We ran rVV10 on AlCl2MnO2 (Pmm2, no. 25) and found that its unit cell volume (Z = 1) is 94.60 Å³.
We ran r2SCAN meta-GGA on Cu2HgS2Se2Si (Fmm2, no. 42) and found that its unit cell volume is 666.8 Å³ and its number of atoms in the cell is 32.
We ran DFT (PBEsol) on Ge2SeSnTe2 (Cm, no. 8) and found that its unit cell volume (Z = 2) is 316.9 Å³ and its volume per atom is 26.41 Å³.
We ran r2SCAN meta-GGA on AuLuS3Sr (Cmcm, no. 63) and found that its unit cell volume is 535.0 Å³ and its number of atoms in the cell is 24.
We ran r²SCAN+rVV10 on C13H15ClINO2 (P-1, no. 2) and found that its unit cell volume is 690.4 Å³, its number of atoms in the cell is 66 and its volume per atom is 10.46 Å³.
We ran r2SCAN meta-GGA on Be2CdS5Zn2 (R3m, no. 160) and found that its unit cell volume (hexagonal axes, Z = 3) is 555.3 Å³.
We ran DFT (PBEsol) on MnPd2Zn (Fm-3m, no. 225) and found that its unit cell volume (Z = 4) is 224.2 Å³.
When GaInPSb (Pmc21, no. 26) is calculated with r2SCAN meta-GGA, the unit cell volume is 216.7 Å³, the number of formula units Z is 2 and the volume per atom is 27.09 Å³.